DFT results

## monoclinic ordered Cs0.5Rb2.5CO3F (space group No. 6)
LDA results
remark: doubtful
m_h* (harmonic average over directions): 4.357 m0

## monoclinic Ge3As2Sb (space group No. 12), biaxially strained by +1.5% in the (001) plane
HSE06+D3 results
longest center-to-vertex distance in the Ge coordination polyhedron: 2.656 Å
out-of-plane strain ε_⊥ for the (001) orientation: 0.001 %

## ZrSi2 (space group Cmcm), at 6 GPa
PBEsol results
lowest zone-center optical phonon frequency (negative if imaginary): 169.4 cm-1

## orthorhombic ordered Cd0.25Zn0.75S0.75Se0.25 (space group No. 28), neutral zinc-site vacancy (V_Zn) (next to 2 S and 2 Se), 32-atom simulation cell
PBEsol results
remark: doubtful: the moment doesn't fit the electron count, so bands are partly filled on this k-mesh
total spin moment m_s of the cell: 0.889 Bohr magnetons
maximum atom-resolved spin moment: 0.137 Bohr magnetons

## orthorhombic AlZnTlF6 (space group No. 74)
r2SCAN results
electron density-of-states effective mass: 2.7 m0
effective density of states in the conduction band at 300 K: 1.1e+20 cm^-3
splitting between the lowest and second-lowest conduction bands: 0.48 eV
effective hole mass: 3.7 m0
hole DOS mass m_dh: 4.4 m0
effective DOS N_v (T = 300 K): 2.4e+20 cm^-3

## orthorhombic RuV2Si (space group No. 28), spin-orbit: if heavy
r²SCAN with the coupling to phonons results
Sommerfeld coefficient γ (r2SCAN, SOC-corrected where applicable): 7.74 mJ/(mol K²)

## trigonal GaNiAgF6 (space group No. 163), T/K = 600
r²SCAN+U results
lattice thermal conductivity κ_L: 1.2 W/(m K)
κ_lat without phonon-isotope scattering: 1.2 W/(m K)
lattice thermal conductivity of a polycrystal with 100 nm grains: 1.2 W/(m K)
lattice heat diffusivity: 0.41 mm²/s
volumetric specific heat at constant volume: 2.93 MJ/(m³ K)
specific-heat-weighted anharmonic phonon linewidth in percent of frequency: 7.3

## α-tin monosulfide, T/K = 600
r²SCAN+rVV10 results
lattice thermal conductivity κ_L: 1.2 W/(m K)
κ_lat without phonon-isotope scattering: 1.2 W/(m K)
lattice thermal conductivity of a polycrystal with 100 nm grains: 1.0 W/(m K)
lattice heat diffusivity: 0.73 mm²/s
volumetric specific heat at constant volume: 1.66 MJ/(m³ K)
specific-heat-weighted anharmonic phonon linewidth in percent of frequency: 5.1

## orthorhombic AgYRaSe3 (space group No. 63)
r²SCAN+rVV10 results
mean atoms-in-molecules (AIM) charge on Ag: 0.13 e
mean atoms-in-molecules (AIM) charge on Ra: 1.50 e
mean atoms-in-molecules (AIM) charge on Y: 1.97 e
mean atoms-in-molecules (AIM) charge on Se: -1.20 e

## Zr0.5Hf0.5S3 (space group No. 11), random-alloy phase
r²SCAN+rVV10 results
ΔE_f: -1.42 eV per atom

## triclinic C14H18Cl2N6O6Pd (space group No. 2)
r²SCAN+rVV10 results
elastic constant C11: 30.0 GPa
elastic constant C12: 9.7 GPa
elastic constant C13: 4.3 GPa
elastic constant C22: 24.7 GPa
elastic constant C23: 6.4 GPa
elastic constant C33: 25.3 GPa

## corundum-type Ta2Mg4O9 (space group No. 165), migration of the magnesium interstitial, ion charge: 2, path: the easiest
r²SCAN on a learned potential's paths results
migration barrier E_m: 2.14 eV

## orthorhombic IrRhNiFe (space group No. 25)
r2SCAN results
principal EFG component V_zz at the Rh site: 2.65 ×10²¹ V/m²

## cubic Be3ZnTe4 (space group No. 215), lithium replacing zinc (Li_Zn), at the chemical potential limit most favorable to the defect
r²SCAN with HSE06 band edges results
energy of defect formation with the Fermi level at the gap centre: -0.14 eV

## monoclinic PdSc2Ge3 (space group No. 8)
r2SCAN results
elastic constant C11: 149 GPa
elastic constant C12: 79.8 GPa
elastic constant C13: 60.4 GPa
elastic constant C22: 146 GPa
elastic constant C23: 85.2 GPa
elastic constant C33: 160 GPa

## tetragonal ordered Sr4As0.5P2.5 (space group No. 82)
r²SCAN+rVV10 results
plasma energy: 1.72 eV
√⟨v_F²⟩: 1.80 ×10⁵ m/s
ρ_0λ product: 34.2 ×10⁻¹⁶ Ω m²
minimum plasma frequency: 1.71 eV
largest principal value of ω_p: 1.72 eV
electrical resistivity times electron mean free path (ρ·λ) for transport along the best axis: 34.1 ×10⁻¹⁶ Ω m²

## orthorhombic In2SiF6 (space group No. 69), p-type carriers
HSE06+SOC results
thermoelectric power (TEP) at 600 K with doping of 1e+18 per cubic centimetre: 606 uV/K
thermoelectric power (TEP) at 600 K with doping of 1e+19 per cubic centimetre: 408 uV/K
thermoelectric power (TEP) at 600 K with doping of 1e+20 per cubic centimetre: 214 uV/K
thermoelectric power (TEP) at 600 K with doping of 1e+21 per cubic centimetre: 65 uV/K

## Y3Zr2N4 (space group P-3m1)
r²SCAN+rVV10 results
hyperbolic window width: 0.00 eV
average interband ε₂ between 800 and 2500 nm: 33

## triclinic Al5B20C2N23 (space group No. 1), dopants close together
r2SCAN results
remark: doubtful: the reference from which the result counts may be unsound
energy of the pair relative to the two isolated defects: -2.137 eV

## orthorhombic In7Cu5Ca (space group No. 44)
r2SCAN results
ΔE_f: -0.12 eV per atom

## tetragonal Au2SrGe2(0 0 1) (space group No. 139), terminated by half a plane of Sr over Ge
r2SCAN results
surface energy γ: 0.98 J m⁻²

## C7H8BrNO2 (space group P21/c)
r²SCAN+rVV10 results
occupation n_2p per C atom: 2.7
band center ε_2p − E_VBM of occupied C states: -4.94 eV
occupation n_1s per H atom: 0.6
band center ε_1s − E_VBM of occupied H states: -6.51 eV
occupation n_2p per O atom: 4.7
band center ε_2p − E_VBM of occupied O states: -4.27 eV

## tetragonal IrNi2Zr5 (space group No. 140)
r2SCAN results
principal EFG component V_zz at the Ni site: 5.39 ×10²¹ V/m²
η of the EFG at Ni: 0.51
magnitude of C_Q(Ni): 21.1 MHz
highest ν_NQR(Ni): 11.0 MHz

## orthorhombic ZnCa3 (space group No. 63)
r2SCAN results
remark: the magnetic order is undecided
maximum local magnetic moment: 0.10 Bohr magnetons
magnetic polarization J: 0.02 T
unsigned degree of spin polarisation at E_F: 2 %

## tetragonal IrNiCo2 (space group No. 119)
r2SCAN results
site-resolved magnetic moment (Ni): 0.79 Bohr magnetons
site-resolved magnetic moment (Ir): 0.91 Bohr magnetons

## monoclinic Zn4AuCdSr2 (space group No. 6)
r2SCAN results
ΔE_f: -0.32 eV per atom

## Sc5SbTe5 (space group Cm)
rev-vdW-DF2 results
crystallographic density D_x: 5.56 g/cm^3
signed distance to the hull of all other phases (positive above): 28 meV per atom
electronic density of states at the Fermi level N(E_F): 0.48 per eV per atom

## trigonal Ga5InP3Sb3 (space group No. 156), biaxially strained by -2% in the (11-20) plane
PET-MAD-S 1.6 (machine-learned potential) results
lowest zone-center optical phonon frequency (negative if imaginary): 26.14 cm-1

## tetragonal ordered Mg0.5Cd0.5S(0 0 1) (space group No. 115), terminated by half a plane of Cd over S
r2SCAN results
surface energy γ: 0.69 J m⁻²

## 2H-SiC (space group P63mc), C vacancy
DD-RSH-CAM results
remark: further charges may be stable
(+1/+2) level's depth below the conduction band minimum: 1.67 eV
(0/+1) level relative to the valence band maximum: 1.92 eV
(0/+1) level's depth below the conduction band minimum: 1.52 eV
(−2/0) level relative to the valence band maximum: 2.79 eV
(−2/0) level's depth below the conduction band minimum: 0.65 eV

## Pm2O3 (space group C2/m)
r2SCAN results
hole effective mass along [010]: 3.2 m0
effective mass of holes at 17° to the bc-plane normal: 4.5 m0
m_h* (17° from c): 14 m0

## hcp nickel, under +4.5% shear between [1-100] and [11-20]
PBEsol results
net magnetic moment μ: 0.65 μB/atom
lab value: unstrained Ni (Fm-3m): saturation moment per atom = 0.616 μB (near 0 K)